When FeMn₂CGa in #123 is calculated with PBE, the cell volume (Z = 1) is 54.73 Å³.
When CoVCrSi in #216 is calculated with r2SCAN-L, the cell volume (Z = 4) is 181.1 Å³ and the volume per atom is 11.32 Å³.
When ordered AlAs₀.₇₅P₀.₂₅ in #215 is calculated with LDA, the cell volume (8 atoms) is 174.2 Å³.
When lanthanum zirconate pyrochlore is calculated with rev-vdW-DF2, the cell volume is 1262 Å³, the number of atoms in the cell is 88 and the volume per atom is 14.34 Å³.
When HfSnZn₂O₆ in #146 is calculated with PBEsol, the cell volume (hexagonal axes, 30 atoms) is 342.6 Å³.
When Mo₃CsO₈ in #164 is calculated with r2SCAN, the cell volume (Z = 1) is 234.7 Å³.
When betaII-lithium iron silicate is calculated with r2SCAN, the cell volume is 163.2 Å³ and the number of formula units Z is 2.
We ran PBEsol on SnGeSb₂Te₅ in #8 and found that its cell volume is 559.3 Å³ and its number of formula units Z is 2.
We ran SG4 on In₃AuAs₂Se₂ in #115 and found that its cell volume is 221.0 Å³ and its number of atoms in the cell is 8.
We ran PET-MAD-S 1.6 (machine-learned potential) on CaLuGaSi in Amm2 and found that its cell volume is 180.9 Å³ and its number of formula units Z is 2.
When Hf5Cd in P4/mmm is calculated with HSE06, the cell volume (Z = 1) is 134.8 Å³.
When Al₂CuAg₂ in #107 is calculated with PBEsol, the cell volume is 151.6 Å³ and the number of formula units Z is 2.
We ran r2SCANh on Ag2RhCO2F6 in P-1 and found that its cell volume is 196.6 Å³ and its number of formula units Z is 1.
We ran SevenNet-l3i5 (machine-learned potential) on ordered NbSe₀.₅S₀.₅ in #8 and found that its cell volume (32 atoms) is 553.9 Å³.
We ran r2SCAN+D3(BJ)-ATM on C₁₈Br₆ in #43 and found that its cell volume is 3748 Å³ and its number of atoms in the cell is 192.
When Zn₁₆AuSc₂ in #160 is calculated with r2SCAN, the cell volume (hexagonal axes) is 857.9 Å³ and the number of formula units Z is 3.